YCo₂B₂ (yttrium cobalt boride) [P1̄] was studied in DFT (r2SCAN), where its yttrium 4d density of states at the Fermi energy per eV per yttrium atom equals 0.42, its cobalt 3d density of states at the Fermi energy per eV per cobalt atom equals 0.57 and its boron 2p density of states at the Fermi energy per eV per boron atom equals 0.15.
intermetallic ScTi₅Fe₆ [Immm] was studied in DFT (r2SCAN), where its scandium 3d density of states at the Fermi energy per eV per scandium atom equals 0.082, its titanium 3d density of states at the Fermi energy per eV per titanium atom equals 0.12 and its iron 3d density of states at the Fermi energy per eV per iron atom equals 0.14.
MgNi₂As (magnesium nickel arsenide) [Cmcm] was studied in DFT (r2SCAN), where its nickel 3d density of states at the Fermi energy per eV per nickel atom equals 0.53, its arsenic 4s density of states at the Fermi energy per eV per arsenic atom equals 0.034 and its arsenic 4p density of states at the Fermi energy per eV per arsenic atom equals 0.42.
Within DFT (r2SCAN), intermetallic Sr₄PtAu [P4/mmm] is found to have a strontium 4d density of states at the Fermi energy per eV per strontium atom of 0.63, a platinum 5d density of states at the Fermi energy per eV per platinum atom of 0.061 and a gold 5d density of states at the Fermi energy per eV per gold atom of 0.023.